DFT results

Q: What does r2SCAN give for Ac3Cu2CmO8 [P4mm]?
A: The E_form (SOC) is -2.768 eV per atom and the Fermi-level density of states g(E_F) in the presence of SOC is 0.33 per eV per atom.

Task: estimate the r2SCAN result for Zr2B [#160].
Answer: mean Bader atomic volume of zirconium 20.5 Å3 and mean Bader atomic volume of boron 10.1 Å3